formula & space group & system & theory & result \\
\hline
Sr$_{2}$CaCu$_{2}$ & P4/mbm & - & r2SCAN meta-GGA & shear modulus μ 14.4 GPa; elastic modulus 36.8 GPa; Poisson coefficient 0.28; ρ 3.78 g/cm^3; bulk modulus 27.6 GPa; universal anisotropy index A^U 0.48 \\
Na$_{5}$HF$_{4}$ & C2/m & -0.5% equibiaxial strain in (010) & HSE06+BSE & binding energy of the first direct exciton 1.929 eV; first bright exciton energy E$_{X}$ 4.767 eV; n(589 nm) with excitonic effects 1.523 \\
monolayer Mg(OH)$_{2}$ stacked on monolayer BiTeI & - & - & r2SCAN+rVV10 & binding energy between the layers 11.2 meV/Å^2; vdW gap width 2.56 angstrom; potential step due to the interface dipole -0.118 eV \\
MgAlCrO$_{4}$ spinel & Imma & - & r2SCAN+U & shear modulus μ 94 GPa; elastic modulus 242 GPa \\
cubic GeTe & Fm-3m & (111) surface & r2SCAN+rVV10 & surface energy per unit area 0.40 J m-2 \\
Ta$_{5}$W$_{4}$Mo & P4/mmm & - & HSE06 hybrid DFT & density of states within about 0.2 eV of the Fermi energy 0.624 states/eV per atom \\
MgZr$_{2}$Sn & I4/mmm & - & r2SCAN meta-GGA & density of states at the Fermi level 0.53 per eV per atom \\
MgZnO2 & P4/mmm & +1.5% uniaxial strain along [110] & PET-MAD-S 1.6 (machine-learned potential) & strain energy 1.293 meV/atom; σ$_{uniaxial}$ (tensile > 0) 2.822 GPa \\